compound; symmetry; functional; remark; result
cubic tripotassium orthovanadate; P213, No. 198; r2SCAN+rVV10; -; "cell volume V 550.4 Å³; number of formula units Z 4"
tetragonal iron monoxide; P42/mmc, No. 131; PBE+U; "not the ground state; doubtful"; "unit cell volume 50.35 Å³; number of formula units Z 2"
monoclinic Ni2VTe3; P21/m, No. 11; rVV10; -; "conventional cell volume 269.2 Å³; number of formula units Z 2"
InAsAl2N4; P-42m; DFT (LDA); -; conventional cell volume (Z = 1) 99.69 Å³
tetragonal Fe2AcBaO5; P4/mmm, No. 123; DFT-r2SCAN; -; "conventional cell volume 125.2 Å³; number of atoms in the cell 9"
orthorhombic AlGaInSb3; Cmc21, No. 36; PET-MAD-S 1.6 (machine-learned potential); -; volume of the conventional unit cell (Z = 4) 745.9 Å³
trigonal LiCsGeF6; P312, No. 149; PBE0; -; unit-cell volume (9 atoms) 153.4 Å³
tetragonal Ru2YP2; I4/mmm, No. 139; MACE-MPA-0 (machine-learned potential); -; unit cell volume (Z = 2) 159.2 Å³
cubic AlAgLi2; F-43m, No. 216; BLYP; -; "unit cell volume 262.0 Å³; number of atoms in the cell 16"
trigonal Co3Fe; P-3m1, No. 164; SevenNet-l3i5 (machine-learned potential); -; "cell volume 83.39 Å³; number of formula units Z 2; volume per atom 10.42 Å³"
orthorhombic SnC6Si; Amm2, No. 38; DFT-PBEsol; -; "unit cell volume 276.5 Å³; number of formula units Z 2"
cubic CrMo24W7; Fm-3m, No. 225; DFT-r2SCAN; -; "volume of the conventional unit cell 1996 Å³; number of formula units Z 4"
cubic RuZr2Sb2; Pn-3m, No. 224; DFT-r2SCAN; -; "volume of the conventional unit cell (Z = 2) 236.9 Å³; volume per atom 23.69 Å³"
hcp aluminium; -; EAM (force field); -; "cell volume V (2 atoms) 34.03 Å³; volume per atom 17.02 Å³"
tetragonal InRbTe2; I4/mcm, No. 140; PET-OMat-S (machine-learned potential); -; "cell volume (16 atoms) 623.1 Å³; volume per atom 38.95 Å³"
hexagonal TlRh; P6/mmm, No. 191; r2SCAN+rVV10; -; "unit cell volume 122.6 Å³; number of atoms in the cell 6"